DFT results

With r2SCAN+U, we obtain for Li2Cu2(SO4)3 [C2/c] a nearest-neighbour S–O distance of 1.45 Å, a nearest-neighbour Cu–O distance of 1.95 Å and a nearest-neighbour Li–O distance of 2.00 Å.

Calculations on BeFrF3 [Pnma] with r2SCAN meta-GGA yield a nearest-neighbour Be–F distance of 1.52 Å and a nearest-neighbour Fr–F distance of 3.04 Å.

With r2SCAN meta-GGA, we obtain for alpha-NaTiO5P a nearest-neighbour P–O distance of 1.54 Å, a nearest-neighbour Ti–O distance of 1.74 Å and a nearest-neighbour Na–O distance of 2.22 Å.

Calculations on Sn4GaPt3Sr2 [P-4m2] with r2SCAN meta-GGA yield a nearest-neighbour Pt–Sn distance of 2.64 Å, a nearest-neighbour Ga–Sn distance of 2.74 Å and a nearest-neighbour Sr–Sn distance of 3.50 Å.

Calculations on NpErSrO6 [P-31c] with r2SCAN meta-GGA yield a nearest-neighbour Np–O distance of 2.01 Å, a nearest-neighbour Er–O distance of 2.23 Å and a nearest-neighbour Sr–O distance of 2.56 Å.

Calculations on BeLi2Br4 [I-42m] with r2SCAN+rVV10 yield a nearest-neighbour Be–Br distance of 2.19 Å and a nearest-neighbour Li–Br distance of 2.51 Å.

With r2SCAN meta-GGA, we obtain for SnZnPd4Sc2 [R-3m] a nearest-neighbour Sc–Pd distance of 2.69 Å, a nearest-neighbour Pd–Zn distance of 2.71 Å and a nearest-neighbour Pd–Sn distance of 2.81 Å.

With r2SCAN+rVV10, we obtain for NiYBaTe3 [C2/m] a nearest-neighbour Ni–Te distance of 2.59 Å, a nearest-neighbour Y–Te distance of 2.99 Å and a nearest-neighbour Ba–Te distance of 3.44 Å.